DFT results

1T-HfSe2 (P-3m1), electrons by r²SCAN with spin–orbit coupling (remark: The undoped crystal's own electrons and holes change the coefficient by 10 μV/K or more up to 10¹⁸ per cm³ at 600 K and up to 10¹⁹ at 900 K, and the second set's often at heavier doping and lower temperature too. Those values hang on the gap, and on giving electrons and holes the same relaxation time. r2SCAN usually makes a gap too narrow. HSE06 gives these bands a gap of 0.96 eV) => Seebeck coefficient S at T = 600 K and doping concentration 1e+18 cm⁻³ -606 uV/K, Seebeck coefficient S at T = 600 K and doping concentration 1e+19 cm⁻³ -483 uV/K, Seebeck coefficient S at T = 600 K and doping concentration 1e+20 cm⁻³ -290 uV/K, Seebeck coefficient S at T = 600 K and doping concentration 1e+21 cm⁻³ -123 uV/K
Ge3 N1 V5 (P6₃/mcm) by r2SCAN => RMS Fermi velocity vF,rms 1.47 10⁵ m/s, a-axis plasma frequency 1.91 eV, b-axis plasma energy ħω_p 1.91 eV, plasma energy along the c direction 1.95 eV
C1 S1 Y4 (P2/m) by r2SCAN => modulus of rigidity 31.8 GPa, Young's modulus of elasticity 81.3 GPa, Poisson ratio 0.28, density ρ 4.46 g/cm³, bulk modulus 60.8 GPa, universal anisotropy index (5G_V/GR + KV/KR − 6) 1.6
Ag1 Fe1 Te4 Zn2 (I4̄2m) by r²SCAN+rVV10 => maximum local moment m_max 3.54 Bohr magnetons, magnetization 0.00 T, energy change from FM to the most stable non-FM ordering -118.4 meV per magnetic atom
As1 Bi1 Hg1 (R3m) by r²SCAN+rVV10 => R(450 nm) 61 %, R(550 nm) 56 %, R(633 nm) 50 %, R(650 nm) 50 %
SrSbO2Cl (Cmcm) by r2SCAN => effective mass of holes in the a direction 1.1 m_0, effective mass of holes in the c direction 3.8 m_0
Chevrel-phase AgMo₆Se₈ by r2SCAN => bulk modulus B 53 GPa
Cu2 S5 Sr2 Zr1 (C2/m) by r2SCAN => r.m.s. amplitude of vibration of strontium parallel to the a axis at 298 K 0.107 Å, rms displacement of Sr along the b axis at 298 K 0.087 Å, u_rms,∥c(Sr, 298 K) 0.148 Å, r.m.s. amplitude of vibration of copper parallel to the a axis at 298 K 0.107 Å, rms displacement of Cu along the b axis at 298 K 0.118 Å, u_rms,∥c(Cu, 298 K) 0.102 Å